Calculated properties

Au$_{2}$Se (space group Pn$\bar{3}$m) was studied in r²SCAN+rVV10, where its band-gap shift per unit pressure equals 81.5 meV/GPa, its theoretical volumetric deformation potential of the energy gap equals -5.60 eV, its theoretical a$_{V}$ (lowest direct gap) equals -5.60 eV and its K equals 68.7 GPa. An Ag self-interstitial (Ag$_\text{i}$) in AgCu$_{3}$O$_{2}$ (space group R$\bar{3}$m) (in the growth limit that most favours this defect) was studied in r²SCAN with HSE06 band edges, where its formation energy with the Fermi level at midgap equals 1.12 eV. A vacancy on the Se sublattice (V$_\text{Se}$) in MgZn$_{3}$Se$_{4}$ (space group I$\bar{4}$2m) (in the growth limit that most favours this defect) was studied in r²SCAN with HSE06 band edges, where its formation energy with the Fermi level at midgap equals 1.91 eV. Within DFT (r2SCAN), ZnSc$_{2}$S$_{4}$ (space group Fd$\bar{3}$m) is found to have an atomic volume of 20.6 Å³ per atom. Within r²SCAN with HSE06 band edges, a F-on-O substitution (F$_\text{O}$) in bismuth selenite (space group P2$_{1}$/c) (4e position (0.06, 0.05, 0.43), grown under conditions most conducive to this defect) is found to have a charge-state +1 formation energy (E$_{F}$ at the VB maximum) of -1.46 eV, a charge-state 0 formation energy (E$_{F}$ at the VB maximum) of 1.08 eV and a charge-state -1 formation energy (E$_{F}$ at the VB maximum) of 3.64 eV. Cs$_{2}$RbTlCl$_{4}$ (space group I4/mmm) (ε = +2% along [001], all other strain components zero) was studied in DFT (r2SCAN), where its lowest optical phonon frequency at Γ (imaginary shown as negative) equals -49.68 cm^-1. Within r²SCAN+rVV10, LaAuS (space group I4$_{1}$/acd) is found to have a magnetic moment per atom of 0.00 μB/atom. LaCoAl$_{6}$ (space group P4/mmm) was studied in PBEsol+DMFT, where its maximum dynamically screened moment of a d shell in the paramagnetic state equals 0.124 μ_B, its largest instantaneous d-shell magnetic moment equals 1.308 μ_B and its quasiparticle mass renormalisation equals 1.119. Within r²SCAN+rVV10, YInGa2Br6 (space group R3) is found to have an average Bader volume of Y of 15.0 Å³, an average Bader volume of In of 31.8 Å³, an average Bader volume of Ga of 24.8 Å³ and an average Bader volume of Br of 40.3 Å³. Within G0W0 from r²SCAN, Bi$_{2}$GeO$_{5}$ (space group Cmc2$_{1}$) is found to have a hole complexity factor (G0W0) of 1.4, a hole mass m$_{h}$ at the G_0W_0 level (min. over directions) of 0.93 m_0, a m$_{h}$* (G0W0, heaviest direction) of 5.39 m_0, an assured hole Fermi-surface complexity factor N$_{v}$*K* at the G₀W₀ level of 1.4 and an assured m*$_{DOS}$,h (G₀W₀) of 2.54 m_0. BaCu4Te3 (space group Cmcm) was studied in r²SCAN shifted to the HSE06 gap, where its refractive index at 589 nm for light polarized along a equals 3.96, its n$_{b}$(589 nm) equals 3.51 and its refractive index n$_{c}$ at 589 nm equals 3.71. Within r²SCAN+rVV10, CaAl$_{2}$Se$_{4}$ (space group Cccm) is found to have a one-dimensional rms displacement of Ca atoms at 0 K of 0.061 Å, a one-dimensional rms displacement of Al atoms at 0 K of 0.052 Å and a one-dimensional rms displacement of Se atoms at 0 K of 0.044 Å.